tetragonal Bi<sub>3</sub>Sr<sub>4</sub>Ba<sub>2</sub>F<sub>2</sub> in I4/mmm, no. 139; r²SCAN+rVV10; mean Bader charge on barium atoms 1.19 e; mean Bader charge on strontium atoms 1.39 e; mean Bader charge on bismuth atoms -2.04 e; mean Bader charge on fluorine atoms -0.91 e
orthorhombic Ca<sub>5</sub>Ge<sub>2</sub>Te<sub>2</sub> in Cmce, no. 64; r²SCAN+rVV10; mean Bader charge on calcium atoms 1.38 e; mean Bader charge on germanium atoms -1.91 e; mean Bader charge on tellurium atoms -1.54 e
triclinic C<sub>10</sub>H<sub>8</sub>N<sub>2</sub>O<sub>4</sub>S in P-1, no. 2; r²SCAN+rVV10; mean Bader charge on carbon atoms 0.27 e; mean Bader charge on hydrogen atoms 0.19 e; mean Bader charge on oxygen atoms -0.88 e; mean Bader charge on nitrogen atoms -0.55 e; mean Bader charge on sulfur atoms 0.41 e
monoclinic NpO<sub>5</sub>S in C2/c, no. 15; r²SCAN+U; mean Bader charge on neptunium atoms 2.66 e; mean Bader charge on sulfur atoms 4.13 e; mean Bader charge on oxygen atoms -1.36 e
HfNbRh6 in P4/mmm; DFT (r2SCAN); mean Bader charge on hafnium atoms 1.78 e; mean Bader charge on niobium atoms 1.50 e; mean Bader charge on rhodium atoms -0.55 e
tetragonal PdSrRaO<sub>2</sub>F<sub>2</sub> in I4mm, no. 107; DFT (r2SCAN); mean Bader charge on radium atoms 1.64 e; mean Bader charge on strontium atoms 1.67 e; mean Bader charge on palladium atoms 0.76 e; mean Bader charge on oxygen atoms -1.17 e; mean Bader charge on fluorine atoms -0.87 e
tetragonal Pt<sub>2</sub>MgY in P4/mmm, no. 123; DFT (r2SCAN); mean Bader charge on yttrium atoms 1.75 e; mean Bader charge on magnesium atoms 1.61 e; mean Bader charge on platinum atoms -1.68 e
YPTe in Pnma; DFT (r2SCAN); mean Bader charge on yttrium atoms 1.81 e; mean Bader charge on phosphorus atoms -0.65 e; mean Bader charge on tellurium atoms -1.15 e
cubic PdP<sub>4</sub>F<sub>12</sub> in I-43m, no. 217; r²SCAN+rVV10; mean Bader charge on palladium atoms -0.22 e; mean Bader charge on phosphorus atoms 2.51 e; mean Bader charge on fluorine atoms -0.82 e
orthorhombic RhTi<sub>4</sub>N<sub>2</sub> in Cmcm, no. 63; DFT (r2SCAN); mean Bader charge on titanium atoms 1.45 e; mean Bader charge on rhodium atoms -2.06 e; mean Bader charge on nitrogen atoms -1.88 e
CaAg4Al8Si in P4mm; DFT (r2SCAN); mean Bader charge on calcium atoms 1.41 e; mean Bader charge on silver atoms -2.65 e; mean Bader charge on aluminum atoms 1.41 e; mean Bader charge on silicon atoms -2.13 e
orthorhombic AgCeSi<sub>2</sub> in Cmcm, no. 63; DFT (r2SCAN); mean Bader charge on cerium atoms 1.45 e; mean Bader charge on silver atoms -0.32 e; mean Bader charge on silicon atoms -0.56 e
tetragonal SnPt<sub>6</sub>Te<sub>2</sub> in I4mm, no. 107; DFT (r2SCAN); mean Bader charge on platinum atoms -0.38 e; mean Bader charge on tin atoms 1.25 e; mean Bader charge on tellurium atoms 0.51 e
orthorhombic Mn<sub>7</sub>Ca<sub>2</sub>P<sub>4</sub> in Pmn2<sub>1</sub>, no. 31; DFT (r2SCAN); mean Bader charge on calcium atoms 1.37 e; mean Bader charge on manganese atoms 0.47 e; mean Bader charge on phosphorus atoms -1.51 e
CsSi in P-43n; DFT (r2SCAN); mean Bader charge on cesium atoms 0.70 e; mean Bader charge on silicon atoms -0.70 e
Rb2GaTe3O12 in R-3m; DFT (r2SCAN); mean Bader charge on rubidium atoms 0.91 e; mean Bader charge on gallium atoms 2.09 e; mean Bader charge on tellurium atoms 3.49 e; mean Bader charge on oxygen atoms -1.20 e
hexagonal BaLi<sub>4</sub> in P6<sub>3</sub>/mmc, no. 194; DFT (r2SCAN); mean Bader charge on lithium atoms 0.81 e; mean Bader charge on barium atoms 0.81 e
monoclinic Mn<sub>5</sub>Cu<sub>3</sub>Cl<sub>16</sub> in Cm, no. 8; r²SCAN+U; mean Bader charge on copper atoms 1.03 e; mean Bader charge on manganese atoms 1.46 e; mean Bader charge on chlorine atoms -0.65 e
trigonal Cu<sub>2</sub>CeCaGe<sub>2</sub> in P-3m1, no. 164; DFT (r2SCAN); mean Bader charge on calcium atoms 1.42 e; mean Bader charge on cerium atoms 1.51 e; mean Bader charge on copper atoms -0.40 e; mean Bader charge on germanium atoms -1.06 e
monoclinic FrAs<sub>2</sub> in C2/m, no. 12; r²SCAN+rVV10; mean Bader charge on francium atoms 0.73 e; mean Bader charge on arsenic atoms -0.37 e
Fr3InBi2 in Ibam; r²SCAN+rVV10; mean Bader charge on francium atoms 0.66 e; mean Bader charge on indium atoms 0.28 e; mean Bader charge on bismuth atoms -1.13 e
monoclinic Ga<sub>2</sub>Au<sub>3</sub>Y in C2/m, no. 12; DFT (r2SCAN); mean Bader charge on yttrium atoms 1.83 e; mean Bader charge on gold atoms -0.87 e; mean Bader charge on gallium atoms 0.39 e
BaCe2Se3 in P-3m1; r²SCAN+rVV10; mean Bader charge on barium atoms 1.30 e; mean Bader charge on cerium atoms 1.56 e; mean Bader charge on selenium atoms -1.48 e
HgSe in Pmmn; r²SCAN+rVV10; mean Bader charge on mercury atoms 0.39 e; mean Bader charge on selenium atoms -0.39 e